First-principles data

Q: What does rev-vdW-DF2 give for PdSnBr₆ [R3, rhombohedral]?
A: The net moment per formula unit is 0.00 μB.

Task: estimate the DFT (PBE) result for MnNi₂Si [Fm3̄m, cubic].
Answer: net moment per formula unit 3.73 μB

Q: What does r2SCAN+D4 give for SiTeSe [P21/c]?
A: The net moment per formula unit is 0.00 μB.

Task: estimate the r2SCAN meta-GGA result for MnFe8 [I4/mmm].
Answer: net moment per formula unit 16.90 μB

Task: estimate the r2SCAN meta-GGA result for NbNiGa [F4̄3m, cubic].
Answer: net moment per formula unit 0.00 μB

Q: What does r2SCAN+rVV10 give for Rb₂MoSe₂S [C2/m, monoclinic]?
A: The net moment per formula unit is 0.00 μB.

Task: estimate the r2SCAN meta-GGA result for Zn₃As₂ [R3̄, rhombohedral].
Answer: net moment per formula unit 0.00 μB

Task: estimate the OFR2 result for CeN [Fm-3m].
Answer: net moment per formula unit 0.5 μB

Task: estimate the r2SCAN+D4 result for PO₂Cl₃ [P2₁, monoclinic].
Answer: net moment per formula unit 0.00 μB

Q: What does r2SCAN meta-GGA give for Ca₃PdGe₃ [C2/m, monoclinic]?
A: The net moment per formula unit is 0.00 μB.

Task: estimate the r2SCAN+rVV10 result for Mn₂Ga₂Al₂Te₇Se [Pm, monoclinic].
Answer: net moment per formula unit 0.00 μB

Q: What does HSE06 hybrid DFT give for TiSTe [P-6m2]?
A: The net moment per formula unit is 0.36 μB.

Task: estimate the mBJ result for MnPtO₄ [C2/m, monoclinic] (remark: another spin order may be lower).
Answer: net moment per formula unit 3.0 μB

Task: estimate the r2SCAN+rVV10 result for CaNi₂Al₃ [P6/mmm, hexagonal].
Answer: net moment per formula unit 0.00 μB

Task: estimate the DFT (PBEsol) result for AgCo₂Sn [Pmm2, orthorhombic] (remark: another spin order may be lower).
Answer: net moment per formula unit 2.18 μB

Q: What does r2SCAN meta-GGA give for Nb5Se2S2 [C2/m]?
A: The net moment per formula unit is 0.00 μB.

Q: What does PBE+U give for Cr₃NiP₄O₁₆ [Pm, monoclinic] (remark: other calculations of this phase find no net moment)?
A: The net moment per formula unit is 10.01 μB.

Task: estimate the r2SCAN+rVV10 result for Ag2Pd3Se4 [P21/c].
Answer: net moment per formula unit 0.00 μB

Q: What does DFT (PBE) give for FePtAuNi [Pmmm] (remark: not the ground state)?
A: The net moment per formula unit is 4.26 μB.

Task: estimate the r2SCAN+rVV10 result for MnTiTe₄ [P2/m, monoclinic].
Answer: net moment per formula unit 3.30 μB

Q: What does r2SCAN meta-GGA give for Li₂PtAl [Fm3̄m, cubic]?
A: The net moment per formula unit is 0.00 μB.

Task: estimate the DFT (PBEsol) result for CeCuOSe [P4/nmm, tetragonal].
Answer: net moment per formula unit 0.99 μB

Task: estimate the r2SCAN meta-GGA result for ScNbO4 [C2].
Answer: net moment per formula unit 0.00 μB

Q: What does rev-vdW-DF2 give for LaInOI₂ [P4/nmm, tetragonal]?
A: The net moment per formula unit is 0.00 μB.

Q: What does PBE+U give for CrNb₂O₇ [Cm, monoclinic] (remark: another spin order may be lower)?
A: The net moment per formula unit is 2.0 μB.

Q: What does DFT-LDA give for beta-H₂CoO₂ (remark: other calculations of this phase find no net moment)?
A: The net moment per formula unit is 3.0 μB.

Task: estimate the r2SCAN meta-GGA result for Lu₂Ni₄SiP₃ [P4mm, tetragonal].
Answer: net moment per formula unit 0.00 μB

Task: estimate the r2SCAN meta-GGA result for buetschliite (K₂Ca(CO₃)₂).
Answer: net moment per formula unit 0.00 μB

Task: estimate the r2SCAN meta-GGA result for KLaO₂ [P6₃/mmc, hexagonal].
Answer: net moment per formula unit 0.00 μB

Task: estimate the r2SCAN meta-GGA result for KMoF₄ [C2, monoclinic].
Answer: net moment per formula unit 0.00 μB

Task: estimate the WC result for Hf2Zr4TiNbO16 [Imm2] (remark: another spin order may be lower).
Answer: net moment per formula unit 0.98 μB

Q: What does r2SCAN meta-GGA give for KBaBi2O6 [Fm-3m]?
A: The net moment per formula unit is 0.00 μB.